Computed values

WScAs3 (Pmn21)
functional: r²SCAN+rVV10
cell volume: 1453 Å³
number of formula units Z: 16

hcp Fe (P63/mmc)
functional: MACE-MPA-0 (machine-learned potential)
unit cell volume: 20.12 Å³
number of atoms in the cell: 2
volume per atom: 10.06 Å³

ZnPbS2 (R-3m)
functional: PET-OMat-S (machine-learned potential)
unit-cell volume (hexagonal axes, Z = 3): 257.1 Å³

InAuAgPd3 (P3m1)
functional: LDA
volume of the conventional unit cell (Z = 1): 93.75 Å³